Simulation summary

Within HSE06 + SOC, orthorhombic PtSiSb (space group Pbca) is found to have an intrinsic Seebeck coefficient along the c axis at room temperature of 634 μV/K, an intrinsic Seebeck coefficient along the c axis at 600 K of 378 μV/K and an intrinsic Seebeck coefficient along the c axis at 900 K of 256 μV/K. Within HSE06 + SOC, tetragonal AlInTe<sub>2</sub> (space group I4/mcm) is found to have a Seebeck coefficient S of the undoped material at room temperature of 99 μV/K, a Seebeck coefficient S of the undoped material at 600 K of 56 μV/K and a Seebeck coefficient S of the undoped material at 900 K of 26 μV/K. tetragonal SnBeAg<sub>2</sub>Se<sub>4</sub> (space group I-4) was studied in HSE06 + SOC, where its Seebeck coefficient S of the undoped material at 900 K equals -539 μV/K. Within r2SCAN + SOC, Te3Se4 (space group C2/m) (remark: The undoped crystal's own electrons and holes change the coefficient by 10 μV/K or more up to 10²¹ per cm³ at 300 K, up to 10²¹ at 600 K and up to 10²¹ at 900 K, and the second set's often at heavier doping and lower temperature too. Those values, of which some even have their sign reversed, hang on the overlap, and on giving electrons and holes the same relaxation time. r2SCAN can close a real gap. HSE06 gives these bands no gap) is found to have a Seebeck coefficient S of the undoped material at room temperature of 0 μV/K, a Seebeck coefficient S of the undoped material at 600 K of 4 μV/K and a Seebeck coefficient S of the undoped material at 900 K of 10 μV/K. monoclinic TaAgCa<sub>2</sub>O<sub>6</sub> (space group P2<sub>1</sub>/m) was studied in r2SCAN + SOC (remark: The undoped crystal's own electrons and holes change the coefficient by 10 μV/K or more up to 10¹⁸ per cm³ at 600 K and up to 10¹⁹ at 900 K, and the second set's often at heavier doping and lower temperature too. Those values, of which some even have their sign reversed, hang on the gap, and on giving electrons and holes the same relaxation time. r2SCAN usually makes a gap too narrow. HSE06 gives these bands a gap of 1.67 eV), where its intrinsic Seebeck coefficient along the direction of highest electrical conductivity at 600 K equals 750 μV/K, its intrinsic Seebeck coefficient along the direction of highest electrical conductivity at 900 K equals -575 μV/K, its intrinsic thermopower along the second most conductive direction at 600 K equals -786 μV/K, its intrinsic thermopower along the second most conductive direction at 900 K equals 552 μV/K, its thermopower S at 600 K (undoped, direction of third-highest electrical conductivity) equals -374 μV/K and its thermopower S at 900 K (undoped, direction of third-highest electrical conductivity) equals -262 μV/K. orthorhombic SnSrBa (space group Pnma) was studied in HSE06 + SOC, where its Seebeck coefficient S of the undoped material at 600 K equals -72 μV/K and its Seebeck coefficient S of the undoped material at 900 K equals -80 μV/K. orthorhombic Pd<sub>2</sub>Y<sub>3</sub>Si<sub>3</sub> (space group Cmcm) was studied in HSE06 + SOC, where its thermopower S (undoped, a direction, 600 K) equals 13 μV/K, its thermopower S (undoped, a direction, 900 K) equals 22 μV/K, its intrinsic S<sub>bb</sub>(300 K) equals -1 μV/K, its intrinsic S<sub>bb</sub>(600 K) equals 1 μV/K and its intrinsic S<sub>bb</sub>(900 K) equals 4 μV/K. Within HSE06 + SOC, orthorhombic Ti<sub>3</sub>B<sub>4</sub> (space group Immm) is found to have a Seebeck coefficient S of the undoped material at room temperature of 0 μV/K, a Seebeck coefficient S of the undoped material at 600 K of -2 μV/K and a Seebeck coefficient S of the undoped material at 900 K of -3 μV/K. rhombohedral HgP<sub>2</sub> (space group R3m) was studied in HSE06 + SOC, where its thermopower S (undoped, a direction, 600 K) equals -331 μV/K, its thermopower S (undoped, a direction, 900 K) equals -194 μV/K, its intrinsic Seebeck coefficient along the c axis at 600 K equals -567 μV/K and its intrinsic Seebeck coefficient along the c axis at 900 K equals -397 μV/K. SnTe (space group Pnma) was studied in r2SCAN + SOC (remark: The undoped crystal's own electrons and holes change the coefficient by 10 μV/K or more up to 10¹⁸ per cm³ at 300 K, up to 10¹⁹ at 600 K and up to 10²⁰ at 900 K, and the second set's often at heavier doping and lower temperature too. Those values, of which some even have their sign reversed, hang on the gap, and on giving electrons and holes the same relaxation time. r2SCAN usually makes a gap too narrow. HSE06 gives these bands a gap of 0.37 eV), where its thermopower S (undoped, a direction, 600 K) equals -343 μV/K, its thermopower S (undoped, a direction, 900 K) equals -295 μV/K, its intrinsic S<sub>bb</sub>(300 K) equals 374 μV/K, its intrinsic S<sub>bb</sub>(600 K) equals 268 μV/K and its intrinsic S<sub>bb</sub>(900 K) equals 228 μV/K. triclinic VBa<sub>4</sub>N<sub>4</sub> (space group P-1) was studied in r2SCAN + SOC (remark: The undoped crystal's own electrons and holes change the coefficient by 10 μV/K or more up to 10¹⁹ per cm³ at 300 K, up to 10²⁰ at 600 K and up to 10²⁰ at 900 K, and the second set's often at heavier doping and lower temperature too. Those values, of which some even have their sign reversed, hang on the gap, and on giving electrons and holes the same relaxation time. r2SCAN usually makes a gap too narrow. HSE06 gives these bands a gap of 0.36 eV), where its thermopower S at room temperature (undoped, direction of third-highest electrical conductivity) equals -229 μV/K, its thermopower S at 600 K (undoped, direction of third-highest electrical conductivity) equals -181 μV/K and its thermopower S at 900 K (undoped, direction of third-highest electrical conductivity) equals -171 μV/K. Within HSE06 + SOC, monoclinic SrP<sub>2</sub> (space group P2<sub>1</sub>/c) is found to have a Seebeck coefficient S of the undoped material at 900 K of -198 μV/K. Within r2SCAN + SOC, monoclinic Hf<sub>2</sub>NiS<sub>4</sub> (space group Cm) (remark: The undoped crystal's own electrons and holes change the coefficient by 10 μV/K or more up to 10¹⁸ per cm³ at 300 K, up to 10¹⁹ at 600 K and up to 10²⁰ at 900 K, and the second set's often at heavier doping and lower temperature too. Those values, of which some even have their sign reversed, hang on the gap, and on giving electrons and holes the same relaxation time. r2SCAN usually makes a gap too narrow. HSE06 gives these bands a gap of 0.88 eV) is found to have an intrinsic Seebeck coefficient along the direction of highest electrical conductivity at room temperature of 33 μV/K, an intrinsic Seebeck coefficient along the direction of highest electrical conductivity at 600 K of -45 μV/K, an intrinsic Seebeck coefficient along the direction of highest electrical conductivity at 900 K of -88 μV/K, an intrinsic thermopower along the second most conductive direction at room temperature of 132 μV/K, an intrinsic thermopower along the second most conductive direction at 600 K of 7 μV/K and an intrinsic thermopower along the second most conductive direction at 900 K of -29 μV/K. Within r2SCAN + SOC, monoclinic Bi<sub>3</sub>LaS<sub>6</sub> (space group P2<sub>1</sub>/m) (remark: The undoped crystal's own electrons and holes change the coefficient by 10 μV/K or more up to 10¹⁸ per cm³ at 900 K, and the second set's often at heavier doping and lower temperature too. Those values hang on the gap, and on giving electrons and holes the same relaxation time. r2SCAN usually makes a gap too narrow. HSE06 gives these bands a gap of 1.32 eV) is found to have a Seebeck coefficient S of the undoped material at 600 K of -175 μV/K and a Seebeck coefficient S of the undoped material at 900 K of -114 μV/K. Within r2SCAN + SOC, monoclinic Ta<sub>2</sub>FeS<sub>6</sub> (space group Cm) (remark: The undoped crystal's own electrons and holes change the coefficient by 10 μV/K or more up to 10¹⁸ per cm³ at 900 K, and the second set's often at heavier doping and lower temperature too. Those values hang on the gap, and on giving electrons and holes the same relaxation time. r2SCAN usually makes a gap too narrow) is found to have a Seebeck coefficient S of the undoped material at 900 K of 31 μV/K. tetragonal zinc selenogallate (space group P-42m) was studied in r2SCAN + SOC, where its Seebeck coefficient S of the undoped material at 900 K equals -588 μV/K.